First-principles data

* ScCrO4Cl (C2/m), (001) surface, on: cation: r²SCAN E_ads(CO) on a metal or metalloid ion -0.36 eV, E_ads(H₂O) on a metal or metalloid ion -0.85 eV, ΔΔE_ads(CO − H₂O) at a metal/metalloid ion site 0.48 eV
* RbGdS₂O₈ (P2/c, no. 13): r²SCAN E above hull 0.0 meV/atom, E_coh 5.03 eV/atom, volumetric mass density 4.06 g/cm^3
* TaNbW2C2 (P3m1): MACE-MPA-0 (machine-learned potential) G_VRH 89.22 GPa, modulus of elasticity (Hill average) 241.6 GPa, C11 427.4 GPa, C12 181.1 GPa, C13 201.2 GPa, C33 468.1 GPa
* GaAs3Sb4Se4Te8 (Pm), on the lattice of In3GaSb4Se4Te8: rev-vdW-DF2 mean distance to the closest neighbouring atom 2.875 Å, mean As-site bond distance (CN = 6) 2.929 Å